Calculations on NaMnP (P4/nmm) with r2SCAN+rVV10 yield a magnetic moment per formula unit of 0.00 μB.
Calculations on Pt2PdNi3 (P3m1) with PBEsol (remark: another spin order may be lower) yield a total magnetic moment of 3.06 μB per formula unit.
Calculations on SmRhZn (Pnma) with r2SCAN (remark: 4f moments left out) yield a net magnetic moment of 0.00 μB per formula unit.
With r2SCAN+U, we obtain for WO(PO4) (Pna21) a magnetic moment of 1.00 μB per formula unit.
With optB86b-vdW, we obtain for Co5NiCu4 (P3m1) (remark: another spin order may be lower) a net magnetic moment of 8.11 μB/formula unit.
With r2SCAN+rVV10, we obtain for Cs3(OH)3·2H2O (Cm) a total spin moment of 0.00 μB/formula unit.
With r2SCAN+U, we obtain for Ba4PuNb3O12 (Im-3m) a total spin moment of 0.00 μB/formula unit.
Calculations on Co3Pt3Ni2 (R3m) with PBEsol (remark: another spin order may be lower) yield a magnetic moment per formula unit of 7.48 μB.
Calculations on MgZr3H8 (Pm-3m) with r2SCAN yield a magnetic moment of 0.00 μB/formula unit.
With r2SCAN+rVV10, we obtain for CsNaLa2O4 (P21) a magnetic moment per formula unit of 0.00 μB.
Calculations on Pd3S8 (R-3) with r2SCAN yield a total magnetic moment of 0.00 μB/formula unit.
Calculations on SiB4CP4 (R3m) with PBE yield a total magnetic moment per formula unit of 0.00 μB.